At the r2SCAN meta-GGA level, Na2MgNpS4 [P2/m] shows an energy above hull of 20 meV/atom, a cohesive energy of 4.21 eV/atom, a density of 4.18 g/cm³ and a formation energy with spin-orbit coupling of -1.706 eV/atom.
According to r2SCAN+rVV10, PtIn10S10 [#55] has an energy above hull of 28 meV/atom, a cohesive energy of 3.71 eV/atom, a density of 5.49 g/cm³ and a formation energy with spin-orbit coupling of -0.690 eV/atom.
At the r2SCAN meta-GGA level, Sr2RhNbO6 [#148] shows an energy above hull of 0.0 meV/atom, a cohesive energy of 5.93 eV/atom and a density of 6.20 g/cm³.
According to r2SCAN+U+rVV10, Fe(O2)F2 [P-1] has an energy above hull of 199 meV/atom and a density of 3.10 g/cm³.
At the r2SCAN+rVV10 level, Na2LiSbCl6 [#146] shows an energy above hull of 38 meV/atom, a cohesive energy of 3.14 eV/atom, a density of 2.68 g/cm³ and a formation energy with spin-orbit coupling of -1.681 eV/atom.
At the r2SCAN+U level, Ho2CuGe4O12 [P-1] (remark: 4f levels left out) shows an energy above hull of 21 meV/atom, a density of 5.85 g/cm³ and a net moment without 4f moments of 1 μB per formula unit.
According to r2SCAN meta-GGA, LaRhO3 [#63] has an energy above hull of 65 meV/atom, a cohesive energy of 5.90 eV/atom and a density of 7.80 g/cm³. Measurements on LaRhO3 (perovskite, Pnma) find a density of 7.866 g/cm³ (from unit-cell volume).
At the r2SCAN+U level, Ba3Fe2InO8 [#164] shows an energy above hull of 74 meV/atom and a density of 5.73 g/cm³.
According to r2SCAN+U, Cs2KNp2O7 [#2] has an energy above hull of 31 meV/atom and a density of 6.65 g/cm³.
At the r2SCAN+rVV10 level, CsLiPbBr4 [#11] shows an energy above hull of 31 meV/atom, a cohesive energy of 3.16 eV/atom, a density of 4.83 g/cm³ and a formation energy with spin-orbit coupling of -1.487 eV/atom.
According to r2SCAN+rVV10, C2H10F7N2Ta [#15] has an energy above hull of 0.0 meV/atom, a cohesive energy of 4.37 eV/atom, a density of 3.11 g/cm³ and a formation energy with spin-orbit coupling of -1.514 eV/atom.
According to r2SCAN meta-GGA, Ca6MgAg [#139] has an energy above hull of 53 meV/atom, a cohesive energy of 2.20 eV/atom and a density of 2.18 g/cm³.
According to r2SCAN meta-GGA, KTlBaF6 [#163] has an energy above hull of 85 meV/atom, a cohesive energy of 4.08 eV/atom, a density of 4.55 g/cm³ and a formation energy with spin-orbit coupling of -2.930 eV/atom.
According to r2SCAN meta-GGA, BaSc2O4 [#227] has an energy above hull of 116 meV/atom, a cohesive energy of 6.55 eV/atom and a density of 4.59 g/cm³.
At the r2SCAN+U level, NaNpP2O7 [#5] shows an energy above hull of 62 meV/atom and a density of 4.65 g/cm³.
According to r2SCAN meta-GGA, CsNa2Li4B7O14 [#2] has an energy above hull of 0.0 meV/atom, a cohesive energy of 5.81 eV/atom and a density of 2.76 g/cm³.
At the r2SCAN+rVV10 level, C9H13Cl2CuN3 [#2] shows an energy above hull of 187 meV/atom, a cohesive energy of 4.51 eV/atom and a density of 1.78 g/cm³.
According to r2SCAN+U, TlUGeO5 [#15] has an energy above hull of 24 meV/atom and a density of 7.49 g/cm³.
At the r2SCAN meta-GGA level, AlP3O9 [Cc] shows an energy above hull of 12 meV/atom, a cohesive energy of 5.57 eV/atom and a density of 2.88 g/cm³. In the lab, AlP3O9 (tetragonal) shows a density of 2.78 g/cm³.
At the r2SCAN+rVV10 level, Rb2SiS3 [#12] shows an energy above hull of 0.0 meV/atom, a cohesive energy of 3.94 eV/atom and a density of 2.82 g/cm³.
According to r2SCAN meta-GGA, CeRhTe [#216] has an energy above hull of 49 meV/atom, a cohesive energy of 5.12 eV/atom, a density of 8.30 g/cm³ and a formation energy with spin-orbit coupling of -1.215 eV/atom.
According to r2SCAN+U, KTlNpCl6 [#163] has an energy above hull of 21 meV/atom and a density of 3.65 g/cm³.
According to r2SCAN+rVV10, ordered Sr2.5Ca2.5Sb3 [#38] has an energy above hull of 17 meV/atom, a cohesive energy of 3.54 eV/atom, a density of 4.29 g/cm³ and a formation energy with spin-orbit coupling of -1.193 eV/atom.
At the r2SCAN+rVV10 level, Bi2CuScSe5 [Cmc21] shows an energy above hull of 28 meV/atom, a cohesive energy of 3.79 eV/atom, a density of 6.80 g/cm³ and a formation energy with spin-orbit coupling of -0.743 eV/atom.